Simulation summary

r²SCAN+U gives Ce1 O8 S2 Tl1 [R-3m] an electron DOS effective mass of 28 m₀, a conduction band effective density of states N_c at 300 K of 3.8e+21 cm⁻³, an energy separation to the next conduction band of the same spin of 0.07 eV, an energy distance to the bottom of the conduction band of opposite spin of 0.90 eV, a m_h* (DOS) of 30 m₀ and an effective DOS N_v (T = 300 K) of 4.2e+21 cm⁻³. r²SCAN+U gives F5 Li5 Mn1 O1 [P-6m2] an electron DOS effective mass of 1.1 m₀, a conduction band effective density of states N_c at 300 K of 3e+19 cm⁻³, an energy separation to the next conduction band of the same spin of 1.32 eV, an effective hole mass of 3.0 m₀, a m_h* (DOS) of 3.6 m₀ and an effective DOS N_v (T = 300 K) of 1.7e+20 cm⁻³. r2SCAN meta-GGA predicts that Mn1 O6 Pa1 Pb1 [C2] has an electron DOS effective mass of 1.5 m₀, a conduction band effective density of states N_c at 300 K of 4.7e+19 cm⁻³, an energy separation to the next conduction band of the same spin of 0.21 eV, an effective hole mass of 7.5 m₀, a m_h* (DOS) of 8.6 m₀ and an effective DOS N_v (T = 300 K) of 6.4e+20 cm⁻³. r²SCAN+U predicts that Na3 O8 Sc3 V1 [R-3m] has an electron DOS effective mass of 7.3 m₀, a conduction band effective density of states N_c at 300 K of 5e+20 cm⁻³, an energy separation to the next conduction band of the same spin of 0.00 eV, an energy distance to the bottom of the conduction band of opposite spin of 0.64 eV, an effective hole mass of 14 m₀ and a m_h* (DOS) of 15 m₀.